formula & symmetry & case & method & result \\
\hline
(001) FeB-type YNi surface & - & 5.5 Å film & DFT (PBE) & electronic density of states near the Fermi level (within about 0.2 eV) 0.583 states/eV per atom \\
NaZn$_2$AlO$_4$ & No. 121 & wavelength: 1064 & crystal optics for second-harmonic generation (r2SCAN's bands, shifted to HSE06's gap) & refractive-index anisotropy at 1064 nm 0.022; shortest phase-matching SHG output wavelength 629 nm \\